Simulation summary

cubic CrBaO3 / DFT-PBEsol (remark: not the ground state) / unit cell volume 58.53 Å³ / number of formula units Z 1
europium(II) orthosilicate [C2/m] / r2SCAN+rVV10 / unit cell volume 382.2 Å³ / number of formula units Z 4
FeAg3 [Fm-3m] / MACE-MPA-0 (machine-learned potential) / volume of the unit cell 269.6 Å³ / number of atoms in the cell 16 / volume per atom 16.85 Å³
FeLaTe3 [Pm-3m] / DFT (LDA) (remark: doubtful) / unit cell volume 128.5 Å³ / number of formula units Z 1 / volume per atom 25.70 Å³